{"formula": "monoclinic ZnSiO3 pyroxene", "case": "calculated at 600 K", "xc": "r2SCAN meta-GGA", "lattice thermal conductivity (κl) along [100] [W m⁻¹ K⁻¹]": 1.4, "lattice contribution to the b-axis thermal conductivity [W m⁻¹ K⁻¹]": 1.3, "c-axis lattice thermal conductivity [W m⁻¹ K⁻¹]": 3.3}
{"formula": "Ca4Te2SeS", "sg": "No. 10", "case": "calculated at 600 K", "xc": "r²SCAN+rVV10", "lattice thermal conductivity (κl) along [100] [W m⁻¹ K⁻¹]": 2.8, "lattice contribution to the b-axis thermal conductivity [W m⁻¹ K⁻¹]": 3.0, "c-axis lattice thermal conductivity [W m⁻¹ K⁻¹]": 2.9}
{"formula": "Tl2SnO3", "sg": "No. 62", "case": "calculated at 300 K", "xc": "r2SCAN meta-GGA", "lattice component of thermal conductivity (κl) [W m⁻¹ K⁻¹]": 1.5, "lattice thermal conductivity κl in the absence of isotopic disorder [W m⁻¹ K⁻¹]": 1.5, "lattice thermal conductivity κL for 100 nm grains [W m⁻¹ K⁻¹]": 1.3, "thermal diffusivity α (lattice only) [mm²/s]": 0.72, "heat capacity at constant volume (Cv) [MJ/(m³ K)]": 2.03, "heat-capacity-weighted anharmonic linewidth (% of frequency)": 5.2}
{"formula": "2H-WS2", "sg": "P63/mmc", "case": "at 600 K", "xc": "r²SCAN+rVV10", "lattice component of thermal conductivity (κl) [W m⁻¹ K⁻¹]": 60, "lattice thermal conductivity κl in the absence of isotopic disorder [W m⁻¹ K⁻¹]": 68, "lattice thermal conductivity κL for 100 nm grains [W m⁻¹ K⁻¹]": 24, "thermal diffusivity α (lattice only) [mm²/s]": 28, "heat capacity at constant volume (Cv) [MJ/(m³ K)]": 2.16, "heat-capacity-weighted anharmonic linewidth (% of frequency)": 0.36}
{"formula": "CaSO4", "sg": "P6422", "case": "at 300 K", "experiment": "CaSO4 (CaSO4 II (anhydrite), Cmcm): thermal conductivity = 4.757 W/(m K)", "xc": "r2SCAN meta-GGA", "lattice component of thermal conductivity (κl) [W m⁻¹ K⁻¹]": 2.6, "lattice thermal conductivity κl in the absence of isotopic disorder [W m⁻¹ K⁻¹]": 2.6, "lattice thermal conductivity κL for 100 nm grains [W m⁻¹ K⁻¹]": 2.1, "thermal diffusivity α (lattice only) [mm²/s]": 1.4, "heat capacity at constant volume (Cv) [MJ/(m³ K)]": 1.85}
{"formula": "WMo3Te2Se6", "sg": "No. 156", "case": "calculated at 300 K", "xc": "r²SCAN+rVV10", "lattice component of thermal conductivity (κl) [W m⁻¹ K⁻¹]": 27, "lattice thermal conductivity κl in the absence of isotopic disorder [W m⁻¹ K⁻¹]": 29, "lattice thermal conductivity κL for 100 nm grains [W m⁻¹ K⁻¹]": 12, "thermal diffusivity α (lattice only) [mm²/s]": 16, "heat capacity at constant volume (Cv) [MJ/(m³ K)]": 1.76, "heat-capacity-weighted anharmonic linewidth (% of frequency)": 0.33}
{"formula": "Sn3As4", "sg": "P-43m", "case": "at 300 K", "xc": "r²SCAN+rVV10", "lattice component of thermal conductivity (κl) [W m⁻¹ K⁻¹]": 9.5, "lattice thermal conductivity κl in the absence of isotopic disorder [W m⁻¹ K⁻¹]": 9.9, "lattice thermal conductivity κL for 100 nm grains [W m⁻¹ K⁻¹]": 5.1, "thermal diffusivity α (lattice only) [mm²/s]": 6.7, "heat capacity at constant volume (Cv) [MJ/(m³ K)]": 1.43, "heat-capacity-weighted anharmonic linewidth (% of frequency)": 0.49}
{"formula": "antifluorite Mg2C", "case": "calculated at 600 K", "xc": "r2SCAN meta-GGA", "lattice component of thermal conductivity (κl) [W m⁻¹ K⁻¹]": 14, "lattice thermal conductivity κl in the absence of isotopic disorder [W m⁻¹ K⁻¹]": 15, "lattice thermal conductivity κL for 100 nm grains [W m⁻¹ K⁻¹]": 12, "thermal diffusivity α (lattice only) [mm²/s]": 4.9, "heat capacity at constant volume (Cv) [MJ/(m³ K)]": 2.93, "heat-capacity-weighted anharmonic linewidth (% of frequency)": 6.2}
{"formula": "RbYS4", "sg": "P4/nbm", "case": "at 600 K", "xc": "r2SCAN meta-GGA", "lattice thermal conductivity (κl) along [100] [W m⁻¹ K⁻¹]": 1.9, "lattice contribution to the b-axis thermal conductivity [W m⁻¹ K⁻¹]": 1.9, "c-axis lattice thermal conductivity [W m⁻¹ K⁻¹]": 0.71}
{"formula": "Sr2ZnN2", "sg": "No. 139", "case": "calculated at 600 K", "xc": "r2SCAN meta-GGA", "lattice thermal conductivity (κl) along [100] [W m⁻¹ K⁻¹]": 3.2, "lattice contribution to the b-axis thermal conductivity [W m⁻¹ K⁻¹]": 3.2, "c-axis lattice thermal conductivity [W m⁻¹ K⁻¹]": 4.1}
{"formula": "Ti3Si", "sg": "P42/n", "case": "at 300 K", "xc": "r2SCAN meta-GGA", "remark": "metallic, and in good metals electrons carry most of the heat; the lattice part leaves out scattering by electrons, so may be too high", "lattice component of thermal conductivity (κl) [W m⁻¹ K⁻¹]": 8.5, "lattice thermal conductivity κl in the absence of isotopic disorder [W m⁻¹ K⁻¹]": 8.7, "lattice thermal conductivity κL for 100 nm grains [W m⁻¹ K⁻¹]": 4.9, "thermal diffusivity α (lattice only) [mm²/s]": 3.8, "heat capacity at constant volume (Cv) [MJ/(m³ K)]": 2.26, "heat-capacity-weighted anharmonic linewidth (% of frequency)": 0.60}
{"formula": "Ba2MgSnS5", "sg": "Cmc21", "case": "at 300 K", "xc": "r²SCAN+rVV10", "lattice thermal conductivity (κl) along [100] [W m⁻¹ K⁻¹]": 1.7, "lattice contribution to the b-axis thermal conductivity [W m⁻¹ K⁻¹]": 0.62, "c-axis lattice thermal conductivity [W m⁻¹ K⁻¹]": 0.74}
{"formula": "CsDyZnSe3", "sg": "No. 63", "case": "calculated at 600 K", "xc": "r²SCAN+rVV10", "lattice thermal conductivity (κl) along [100] [W m⁻¹ K⁻¹]": 1.2, "lattice contribution to the b-axis thermal conductivity [W m⁻¹ K⁻¹]": 0.35, "c-axis lattice thermal conductivity [W m⁻¹ K⁻¹]": 0.73}
{"formula": "xenotime-type ScPO4", "case": "calculated at 300 K", "xc": "r2SCAN meta-GGA", "lattice component of thermal conductivity (κl) [W m⁻¹ K⁻¹]": 17, "lattice thermal conductivity κl in the absence of isotopic disorder [W m⁻¹ K⁻¹]": 17, "lattice thermal conductivity κL for 100 nm grains [W m⁻¹ K⁻¹]": 12, "thermal diffusivity α (lattice only) [mm²/s]": 6.7, "heat capacity at constant volume (Cv) [MJ/(m³ K)]": 2.55, "heat-capacity-weighted anharmonic linewidth (% of frequency)": 1.1}
{"formula": "alpha-MnF4", "case": "calculated at 600 K", "xc": "r²SCAN+U", "lattice component of thermal conductivity (κl) [W m⁻¹ K⁻¹]": 1.4, "lattice thermal conductivity κl in the absence of isotopic disorder [W m⁻¹ K⁻¹]": 1.4, "lattice thermal conductivity κL for 100 nm grains [W m⁻¹ K⁻¹]": 1.3, "thermal diffusivity α (lattice only) [mm²/s]": 0.45, "heat capacity at constant volume (Cv) [MJ/(m³ K)]": 3.19, "heat-capacity-weighted anharmonic linewidth (% of frequency)": 5.2}
{"formula": "MnAsSe4", "sg": "No. 12", "case": "calculated at 600 K", "xc": "r²SCAN+rVV10", "remark": "metallic, and in good metals electrons carry most of the heat; the lattice part leaves out scattering by electrons, so may be too high", "lattice component of thermal conductivity (κl) [W m⁻¹ K⁻¹]": 4.6, "lattice thermal conductivity κl in the absence of isotopic disorder [W m⁻¹ K⁻¹]": 4.6, "lattice thermal conductivity κL for 100 nm grains [W m⁻¹ K⁻¹]": 3.5, "thermal diffusivity α (lattice only) [mm²/s]": 2.5, "heat capacity at constant volume (Cv) [MJ/(m³ K)]": 1.84, "heat-capacity-weighted anharmonic linewidth (% of frequency)": 2.2}
{"formula": "Li4Be3(AsO4)3Cl", "sg": "No. 218", "case": "calculated at 300 K", "xc": "r2SCAN meta-GGA", "lattice component of thermal conductivity (κl) [W m⁻¹ K⁻¹]": 14, "lattice thermal conductivity κl in the absence of isotopic disorder [W m⁻¹ K⁻¹]": 14, "lattice thermal conductivity κL for 100 nm grains [W m⁻¹ K⁻¹]": 5.9, "thermal diffusivity α (lattice only) [mm²/s]": 6.1, "heat capacity at constant volume (Cv) [MJ/(m³ K)]": 2.27, "heat-capacity-weighted anharmonic linewidth (% of frequency)": 1.1}
{"formula": "BaSr5S6", "sg": "No. 12", "case": "calculated at 600 K", "xc": "r²SCAN+rVV10", "lattice component of thermal conductivity (κl) [W m⁻¹ K⁻¹]": 3.2, "lattice thermal conductivity κl in the absence of isotopic disorder [W m⁻¹ K⁻¹]": 3.2, "lattice thermal conductivity κL for 100 nm grains [W m⁻¹ K⁻¹]": 2.1, "thermal diffusivity α (lattice only) [mm²/s]": 2.2, "heat capacity at constant volume (Cv) [MJ/(m³ K)]": 1.45, "heat-capacity-weighted anharmonic linewidth (% of frequency)": 3.1}
{"formula": "wurtzite MgTe", "case": "calculated at 300 K", "xc": "r²SCAN+rVV10", "lattice component of thermal conductivity (κl) [W m⁻¹ K⁻¹]": 14, "lattice thermal conductivity κl in the absence of isotopic disorder [W m⁻¹ K⁻¹]": 14, "lattice thermal conductivity κL for 100 nm grains [W m⁻¹ K⁻¹]": 5.8, "thermal diffusivity α (lattice only) [mm²/s]": 12, "heat capacity at constant volume (Cv) [MJ/(m³ K)]": 1.16, "heat-capacity-weighted anharmonic linewidth (% of frequency)": 0.92}
{"formula": "CuGaAlO4", "sg": "No. 91", "case": "calculated at 300 K", "xc": "r2SCAN meta-GGA", "lattice thermal conductivity (κl) along [100] [W m⁻¹ K⁻¹]": 16, "lattice contribution to the b-axis thermal conductivity [W m⁻¹ K⁻¹]": 16, "c-axis lattice thermal conductivity [W m⁻¹ K⁻¹]": 13}
{"formula": "WSb2O6", "sg": "No. 4", "case": "calculated at 300 K", "xc": "r2SCAN meta-GGA", "lattice component of thermal conductivity (κl) [W m⁻¹ K⁻¹]": 2.3, "lattice thermal conductivity κl in the absence of isotopic disorder [W m⁻¹ K⁻¹]": 2.3, "lattice thermal conductivity κL for 100 nm grains [W m⁻¹ K⁻¹]": 1.9, "thermal diffusivity α (lattice only) [mm²/s]": 1.0, "heat capacity at constant volume (Cv) [MJ/(m³ K)]": 2.25, "heat-capacity-weighted anharmonic linewidth (% of frequency)": 2.5}
{"formula": "LiFeP2O7", "sg": "No. 4", "case": "calculated at 300 K", "xc": "r²SCAN+U", "lattice thermal conductivity (κl) along [100] [W m⁻¹ K⁻¹]": 4.5, "lattice contribution to the b-axis thermal conductivity [W m⁻¹ K⁻¹]": 3.7, "c-axis lattice thermal conductivity [W m⁻¹ K⁻¹]": 4.0}
{"formula": "BaAu2SnSe4", "sg": "No. 23", "case": "calculated at 300 K", "xc": "r²SCAN+rVV10", "lattice thermal conductivity (κl) along [100] [W m⁻¹ K⁻¹]": 1.1, "lattice contribution to the b-axis thermal conductivity [W m⁻¹ K⁻¹]": 0.51, "c-axis lattice thermal conductivity [W m⁻¹ K⁻¹]": 0.85}
{"formula": "Cr2O5", "sg": "Pmmn", "case": "at 600 K", "xc": "r²SCAN+U+rVV10", "lattice thermal conductivity (κl) along [100] [W m⁻¹ K⁻¹]": 3.9}